First-principles data

1. orthorhombic LuPd (space group Cmcm, #63), lattice fixed to that of YPd: DFT-r2SCAN (remark: without LO-TO splitting) maximum zone-center phonon frequency (no LO-TO splitting) 131 1/cm
2. rhombohedral Cu3S3Y (space group R-3, #148): DFT-r2SCAN (remark: without LO-TO splitting) maximum zone-center phonon frequency (no LO-TO splitting) 328 1/cm
3. tetragonal InNi6Ta (space group P4/mmm, #123): MACE-MPA-0 (machine-learned potential) (remark: without LO-TO splitting) maximum zone-center phonon frequency (no LO-TO splitting) 244 1/cm
4. tetragonal AgK2O4P (space group I-42m, #121): PET-MAD-S 1.6 (machine-learned potential) (remark: without LO-TO splitting) maximum zone-center phonon frequency (no LO-TO splitting) 963 1/cm
5. tetragonal Ag3Zr2 (space group P4/nmm, #129): DFT-r2SCAN (remark: without LO-TO splitting) maximum zone-center phonon frequency (no LO-TO splitting) 218 1/cm
6. orthorhombic AlBMn (space group Cmmm, #65): DFT-PBEsol (remark: without LO-TO splitting) maximum zone-center phonon frequency (no LO-TO splitting) 954 1/cm
7. tetragonal F2Sr2Te (space group I4/mmm, #139): DFT-r2SCAN (remark: without LO-TO splitting) maximum zone-center phonon frequency (no LO-TO splitting) 288 1/cm
8. BiSb3S3Te3 (space group Pm): rVV10 (remark: without LO-TO splitting) maximum zone-center phonon frequency (no LO-TO splitting) 253 1/cm